Simulation summary

C$_6$H$_8$MnO$_4$ (C2/c, #15); r²SCAN+rVV10; unit cell volume 713.6 Å³; number of formula units Z 4
TlMgInI$_2$Br$_4$ (C2, #5); DFT-r2SCAN; unit cell volume (Z = 2) 653.5 Å³
Ba2AgCu (R3m); PET-OMat-S (machine-learned potential); unit cell volume (hexagonal axes) 486.7 Å³; number of formula units Z 3
Zr$_4$TaC$_3$N$_2$ (R$\bar{3}$m, #166); PET-OMAD-S (machine-learned potential); unit cell volume (hexagonal axes, Z = 3) 358.6 Å³; volume per atom 11.95 Å³